First-principles data

DFT-PBEsol predicts that BGaAlP3 (space group P3m1) has a B<sub>0</sub> of 100 GPa.
PBEsol+D3(BJ) predicts that a N atom occupying an O lattice site (site 1 of 4) in CdZn<sub>6</sub>O<sub>7</sub> (space group No. 5) (14.3% N substitution) has a M<sub>tot</sub> per cell of 1 Bohr magnetons and a largest local spin magnetic moment μ<sub>spin</sub> of 0.524 Bohr magnetons.
DFT (r2SCAN) gives Mo<sub>3</sub>S<sub>3</sub>Se<sub>2</sub>Te (space group No. 8) a calculated band gap E<sub>g</sub> of 0.94 eV.
r2SCAN+U and HSE06 predicts that CaNiCoF6 (space group P42nm) has an electronic dielectric constant of 2.25, an ionic dielectric constant of 3.79, a n of 1.50, a birefringence Δn of 0.030, a reflectance R (hν < E<sub>g</sub>) of 0.040 and an electronic polarizability volume of 8.07 Å³ per formula unit.
r2SCAN+U gives CaBi2FeO6 (space group R3) (remark: without LO-TO splitting) a top zone-centre optical mode of 558 cm-1.
DFT (r2SCAN) gives Y<sub>2</sub>ScAuO (space group No. 123) an absorptive part of the interband relative permittivity at 3 eV of 7.4 and an absorptive part of the interband relative permittivity at 5 eV of 6.2.
DFT (r2SCAN) gives ordered SrIn<sub>0.5</sub>Al<sub>3.5</sub> (space group No. 115) a formation energy of -0.27 eV per atom.
r2SCAN+rVV10 with HSE06 band edges predicts that R-3m B6P(01-12) on F-43m ZnS(110) has a valence band offset E<sub>v</sub>(B<sub>6</sub>P) − E<sub>v</sub>(ZnS) of 0.77 eV and a conduction band offset E<sub>c</sub>(B<sub>6</sub>P) − E<sub>c</sub>(ZnS) of 0.56 eV.
DFT (r2SCAN) gives Gd(SO4)F (space group Pnma) a net spin moment of 0.00 μB per atom.
DFT (r2SCAN) predicts that skutterudite cobalt triantimonide has an electronic dielectric constant of 26.5, an ionic dielectric constant of 7.34, a n of 5.15, a birefringence Δn of 0.000, a reflectance R (hν < E<sub>g</sub>) of 0.455 and an electronic polarizability volume of 19.8 Å³ per formula unit. When CoSb3 (Im-3) is measured, the electronic permittivity is 25 (skutterudite, approximate).
r2SCAN+rVV10 with HSE06 band edges predicts that interstitial Al in 2H-WSe2 (space group P63/mmc) (in the growth that favours it most) (remark: further charges may be stable) has a formation energy in the +2 charge state with the Fermi level at the valence band maximum of 2.40 eV, a formation energy in the +1 charge state with the Fermi level at the valence band maximum of 2.75 eV and a formation energy in the 0 charge state with the Fermi level at the valence band maximum of 4.20 eV.
DFT (r2SCAN) predicts that YBO3 (space group P-1) (at 300 K) has a size of cubic forces relative to harmonic forces in per cent for classical thermal motion of 13, a four-phonon share of heat-carrying phonon scattering in per cent of 10 and a percentage of lattice thermal conductivity from wave-like tunnelling of 13.
hybrid DFT (HSE06) gives CaCuF4 (space group Pnc2) a calculated band gap E<sub>g</sub> of 3.98 eV.
r2SCAN+U predicts that TiV<sub>2</sub>O<sub>4</sub>(OH)<sub>2</sub> (space group No. 14) has a calculated density of 3.77 g cm⁻³.
DFT (r2SCAN) gives A15 Mo<sub>3</sub>Os a real permittivity ε′ at 633 nm of -11 and an ε<sub>2</sub> at 633 nm of 36.
hybrid DFT (HSE06) gives rocksalt potassium chloride a second-order elastic constant C<sub>33</sub> of 39.0 GPa, a second-order elastic constant C<sub>44</sub> of 6.8 GPa and a second-order elastic constant C<sub>66</sub> of 6.8 GPa. Experiment gives it a C44 of 6.3 GPa (cubic, single crystal).
DFT (r2SCAN) predicts that Hf<sub>2</sub>V<sub>3</sub>Mn (space group No. 166) has a calculated density of 9.64 g cm⁻³.
DFT (r2SCAN) gives TbPdGe<sub>2</sub> (space group No. 71) a Drude plasma energy ħΩ_p of 3.59 eV, a root mean square (RMS) electron velocity on the Fermi surface of 5.40 ×10⁵ m/s, a ρλ of 22.3 ×10⁻¹⁶ Ω m², a smallest intraband plasma frequency of 2.46 eV, a largest principal value of ω<sub>p</sub> of 4.32 eV and a resistivity scaling figure of merit ρλ for the best axis of 16.1 ×10⁻¹⁶ Ω m².
r2SCAN+rVV10 shifted to the HSE06 gap predicts that Ba8P4OF2 (space group I4/mmm) has a calculated absorption threshold measured from the band-gap energy of 0.17 eV, an absorption threshold for vertical transitions at α = 10 μm⁻¹ of 2.78 eV, a coefficient of direct absorption for 589 nm light of 5.7 per μm and an ideal solar conversion efficiency of a 0.5 micron thick PV cell without phonon-assisted absorption of 27.7 %.
DFT (r2SCAN) gives ordered HfZr<sub>0.25</sub>Ti<sub>0.75</sub>O (space group No. 8) (ε<sub>biax</sub> = -0.8% in the (010) plane) a longest O bond length in the first coordination shell of 2.304 Å and an ε<sub>⊥</sub> (normal to the (010) plane) of 0.517 %.
r2SCAN+U shifted to the HSE06 gap predicts that manganese gallate (MnGa<sub>2</sub>O<sub>4</sub>) (space group No. 12) has an absorption threshold for vertical transitions at α = 1 μm⁻¹ of 3.99 eV, a calculated absorption threshold measured from the band-gap energy of 0.93 eV, an absorption threshold for vertical transitions at α = 10 μm⁻¹ of 5.29 eV, a coefficient of direct absorption for 589 nm light of 0.00 per μm and an ideal solar conversion efficiency of a 0.5 micron thick PV cell without phonon-assisted absorption of 0.4 %.
HSE06 + SOC predicts that p-type conduction in Sr<sub>2</sub>PN<sub>3</sub> (space group No. 64) has a Seebeck coefficient S at T = 300 K and doping concentration 1e+18 cm⁻³ of 532 uV/K, a Seebeck coefficient S at T = 300 K and doping concentration 1e+19 cm⁻³ of 336 uV/K, a Seebeck coefficient S at T = 300 K and doping concentration 1e+20 cm⁻³ of 161 uV/K and a Seebeck coefficient S at T = 300 K and doping concentration 1e+21 cm⁻³ of 59 uV/K.
r2SCAN+rVV10 gives C<sub>26</sub>H<sub>36</sub>N<sub>2</sub>O<sub>4</sub> (space group No. 2) an electron DOS effective mass of 13 m0, a conduction band effective density of states N<sub>c</sub> at 300 K of 1.2e+21 per cm³, an energy difference between the first and second conduction bands of 0.03 eV, a m<sub>h</sub> of 7.6 m0, a m*<sub>DOS</sub>,h of 8.9 m0 and a valence-band effective DOS at 300 K of 6.6e+20 per cm³.
hybrid DFT (HSE06) predicts that the (010) surface of ordered Cd<sub>0.8</sub>Zn<sub>0.2</sub>S<sub>0.8</sub>Se<sub>0.2</sub> (space group No. 44) (4.1 Å thick) has a CBM depth below vacuum of 3.43 eV.
DFT (r2SCAN) predicts that NiIr4CuGa2 (space group P4/mmm) has an electron occupation of the 4s subshell per gallium atom of 1.2, an E<sub>F</sub>-referenced center of mass of the occupied Ga 4s partial DOS of -7.88 eV, an electron occupation of the 4p subshell per gallium atom of 2.4 and an E<sub>F</sub>-referenced center of mass of the occupied Ga 4p partial DOS of -4.68 eV.
DFT-PBEsol predicts that LiAgAl<sub>2</sub>Te<sub>2</sub>Se<sub>2</sub> (space group No. 5) has an ε<sub>s</sub> of 9.2.
r2SCAN with HSE06 band edges gives a missing Ca atom in B1 calcium sulfide (growth conditions giving the lowest defect formation energy) a formation energy in the -2 charge state with the Fermi level at the valence band maximum of 4.63 eV.
hybrid DFT (HSE06) predicts that a Ta atom occupying a Hf lattice site paired with a La atom occupying a Hf lattice site in ordered Hf<sub>0.5</sub>Zr<sub>0.5</sub>O<sub>2</sub> (space group No. 7) (alloy in an ordered configuration) (remark: some electrons of La_Hf–Ta_Hf(-4) may be the host's own) has a total magnetization for charge state q = -4 of 0 Bohr magnetons.
PBEsol+DMFT at 600 K with a fixed double counting, paramagnetic predicts that NiV2S4 (space group C2/m) has a DMFT bandgap E<sub>g</sub> in the PM phase of 0.0 eV, a mass renormalisation factor within DMFT of 2.20, a linear specific-heat coefficient γ (DMFT, per f.u.) of 43.0 mJ/(mol K²), a largest DMFT instantaneous on-site magnetic moment (z component) of 2.08 Bohr magnetons and a largest persistent on-site moment along one axis in the paramagnetic DMFT solution of 1.00 Bohr magnetons.
DFT-PBEsol gives ordered InAs<sub>0.25</sub>Sb<sub>0.75</sub> (space group No. 160) (with the lattice vectors of In<sub>4</sub>PSb<sub>3</sub>) a wavenumber of the lowest-lying optical phonon at the Brillouin zone centre (negative if imaginary) of 26.75 cm-1.
DFT (r2SCAN) predicts that Ca<sub>2</sub>Ni<sub>3</sub> (space group No. 64) has a formation energy of -0.11 eV per atom.
DFT (r2SCAN) predicts that sodium persulfate (Na<sub>2</sub>S<sub>2</sub>O<sub>8</sub>) (space group No. 2) (absolute temperature 300 K) has a size of cubic forces relative to harmonic forces in per cent for classical thermal motion of 14.